{"compound": "Pt2InSi2", "space_group": "#12", "method": "r2SCAN", "colour CIELAB (L*)": 77, "colour CIELAB (a*)": -3, "colour CIELAB (b*)": 1, "colour CIELAB (C*)": 3}
{"compound": "C2O3F6", "space_group": "#2", "method": "r2SCAN+rVV10", "electron mass (at 7° from a) [m_e]": 3.4, "electron mass (at 11° from c) [m_e]": 17}
{"compound": "ScMg2", "space_group": "#191", "method": "r2SCAN", "remark": "metallic, and in good metals electrons carry most of the heat", "bulk over shear modulus": 1.64, "longitudinal sound speed [km/s]": 6.19, "transverse sound speed [km/s]": 3.59, "mean sound speed [km/s]": 3.98, "Debye temperature [K]": 415, "minimum lattice thermal conductivity [W/(m K)]": 0.91}
{"compound": "SnS2O6F2", "space_group": "#14", "method": "r2SCAN+rVV10", "elastic constant (C46) [GPa]": 2.4}
{"compound": "CdLa2MnO6", "space_group": "R3", "system": "R3 order with 57% unlike pairs", "method": "HISS", "calculated band gap [eV]": 4.17}
{"compound": "2H-ScCuO2", "space_group": "#194", "system": "point defect Fe_Sc, 1 in 8", "method": "HSE06", "lattice constant a [Å]": 3.201, "lattice constant c [Å]": 11.37, "mean distance from the doped site to its 6 nearest neighbours [Å]": 2.061, "change in volume per atom [%]": -1.283}
{"compound": "ScS", "space_group": "#194", "method": "r2SCAN", "superconducting temperature at other mu star (0.10) [K]": 0.10, "superconducting temperature at other mu star (0.16) [K]": 0.00}
{"compound": "Cr3C2", "space_group": "#63", "system": "(130) slab, terminated by Cr over C", "method": "r2SCAN", "outer atoms move out from slab middle (Cr) [Å]": -0.24}
{"compound": "Cs2TiF6", "space_group": "#225", "system": "free carriers (electrons)", "method": "r2SCAN+SOC", "remark": "The electrons are so heavy that they may hop rather than move in bands, which the calculation assumes", "Seebeck coefficient at 600 K (doping 1e+18 per cm³) [μV/K]": -869, "Seebeck coefficient at 600 K (doping 1e+19 per cm³) [μV/K]": -670, "Seebeck coefficient at 600 K (doping 1e+20 per cm³) [μV/K]": -472, "Seebeck coefficient at 600 K (doping 1e+21 per cm³) [μV/K]": -271}
{"compound": "C5H14N2O7Se2V", "space_group": "#4", "method": "r2SCAN+rVV10", "electron mass within layers [m_e]": 30, "electron density of states mass [m_e]": 12, "effective density of conduction states at 300 K [per cm³]": 1.1e+21, "distance to the next conduction band of its spin [eV]": 0.00, "distance to the conduction bottom of the other spin [eV]": 0.12, "hole mass [m_e]": 2.7}
{"compound": "TbNiIn", "space_group": "#189", "method": "r2SCAN", "states at the Fermi level [per eV per atom]": 0.93}
{"compound": "C9H4Br3N", "space_group": "#14", "method": "r2SCAN+rVV10 shifted to the HSE06 gap", "refractive index at 589 nm (at 19° from a)": 1.71, "refractive index at 589 nm (along b)": 2.08, "refractive index at 589 nm (at 27° from c)": 2.35}